When HfTiN₂ (space group P4/mmm, tetragonal) is calculated with r2SCAN, from the elastic constants, the longitudinal sound speed of a polycrystal is 7.32 km/s, the shear sound speed of a polycrystal is 4.29 km/s and the Debye temperature from the elastic constants is 639 K.